crystal; symmetry; method; remark; result
tetragonal ZrSiS(001)/orthorhombic CdP2(100) interface; -; r²SCAN+rVV10 with HSE06 band edges; this method failed a lab check: a barrier's change between two metals on one substrate; "electron injection barrier 1.68 eV; hole injection barrier 0.44 eV"
copper manganese tin chloride (CuMn2SnCl8); P2/m; r²SCAN+U; -; "magnitude of the spin contribution to the copper magnetic moment in the presence of SOC 0.50 Bohr magnetons; magnitude of the spin contribution to the manganese magnetic moment in the presence of SOC 4.45 Bohr magnetons; total spin magnetization with SOC 9.00 μB per formula unit"